Computed values

Ga$_{2}$B$_{2}$N$_{2}$SbAs (No. 6) by r²SCAN -> unit cell volume 109.9 Å³, number of atoms in the cell 8
BaMg$_{3}$Sn$_{2}$ (No. 12) by r²SCAN -> unit cell volume 692.9 Å³, number of atoms in the cell 24, volume per atom 28.87 Å³
CdSe (P3221) by PBE+D3(BJ) -> unit cell volume (6 atoms) 144.9 Å³, volume per atom 24.14 Å³
PaOs$_{3}$B (No. 194) by r2SCAN+rVV10 -> volume of the conventional unit cell (30 atoms) 443.7 Å³
Pb$_{3}$Cu$_{2}$Zn$_{2}$P$_{4}$ (No. 164) by PET-OMat-S (machine-learned potential) -> unit cell volume (Z = 1) 226.4 Å³
Zr2Al (I4/mcm) by TM -> conventional cell volume 248.7 Å³, number of atoms in the cell 12
Mo$_{2}$C (No. 62) by r²SCAN -> unit cell volume 149.3 Å³, number of formula units Z 4
TiZrTaSe$_{6}$ (No. 156) by r2SCAN+rVV10 -> volume of the unit cell (Z = 1) 208.5 Å³
LuPb3 (Pmmn) by r²SCAN -> unit cell volume 226.7 Å³, number of formula units Z 2
SrCaCo$_{4}$As$_{4}$ (No. 97) by GGA-PBEsol -> unit-cell volume 315.7 Å³, number of formula units Z 2
B2 CoAl (Pm-3m) by GGA-PBEsol -> cell volume V (2 atoms) 22.48 Å³
Th(TeO$_{3}$)$_{2}$ (No. 14) by r²SCAN -> unit cell volume 585.7 Å³, number of formula units Z 4, volume per atom 16.27 Å³
Ge$_{2}$SbAlSe$_{5}$ (No. 156) by LDA -> volume of the conventional unit cell (9 atoms) 197.2 Å³
Cd$_{4}$HgSeTe$_{4}$ (No. 44) by r²SCAN -> volume of the conventional unit cell (20 atoms) 680.0 Å³, volume per atom 34.00 Å³
MoAlB (No. 63) by GGA-PBE -> unit cell volume (12 atoms) 147.6 Å³, volume per atom 12.30 Å³
NbIBr$_{3}$ (No. 12) by r²SCAN -> volume of the unit cell (20 atoms) 673.2 Å³
Co$_{3}$Ni (No. 187) by MEAM (force field) -> unit-cell volume 44.08 Å³, number of atoms in the cell 4
CaAuZn$_{2}$Si (No. 107) by HSE -> cell volume 191.1 Å³, number of atoms in the cell 10, volume per atom 19.11 Å³
rhombohedral GeSe by GGA-PBEsol -> unit cell volume (hexagonal axes) 131.3 Å³, number of atoms in the cell 6
Cd$_{5}$S$_{3}$Se$_{2}$ (No. 160) by SevenNet-l3i5 (machine-learned potential) -> volume of the conventional unit cell (hexagonal axes) 829.7 Å³, number of formula units Z 3
C$_{3}$Si$_{5}$ (No. 160) by r²SCAN -> cell volume V (hexagonal axes, Z = 3) 290.1 Å³
Sr2ScOsO6 (P21/c) by r²SCAN -> unit cell volume 255.2 Å³, number of formula units Z 2, volume per atom 12.76 Å³
InAlO$_{3}$ (No. 194) by LDA -> cell volume V (10 atoms) 107.0 Å³
Ca$_{2}$Ni$_{9}$B (No. 191) by r²SCAN -> cell volume (Z = 2) 307.7 Å³, volume per atom 12.82 Å³
AcLaTl$_{2}$Te$_{3}$Se (No. 1) by PET-OMat-S (machine-learned potential) -> volume of the unit cell 616.6 Å³, number of formula units Z 2
rock-salt NaCl by PBE+D3 -> unit cell volume 179.7 Å³, number of formula units Z 4
Fe$_{3}$Pd$_{5}$ (No. 25) by EAM (force field) -> volume of the conventional unit cell 109.0 Å³, number of formula units Z 1
Ir$_{3}$CuAl$_{4}$ (No. 123) by SevenNet-l3i5 (machine-learned potential) (remark: doubtful: it relaxed to a cell whose proportions differ from the given one's by over 8%) -> volume of the unit cell 109.6 Å³, number of formula units Z 1
Rb$_{2}$Cd$_{3}$SnP$_{4}$ (No. 8) by HSE06+D3 -> cell volume V 513.6 Å³, number of formula units Z 2
BaCa$_{3}$O$_{4}$ (No. 65) by MACE-MPA-0 (machine-learned potential) -> cell volume 257.6 Å³, number of atoms in the cell 16, volume per atom 16.10 Å³
NiAs-type MnSb (No. 194) by r²SCAN -> unit-cell volume 86.44 Å³, number of atoms in the cell 4, volume per atom 21.61 Å³
Nb$_{2}$TaMo$_{3}$ (No. 99) by GGA-PBEsol -> cell volume 97.93 Å³, number of formula units Z 1, volume per atom 16.32 Å³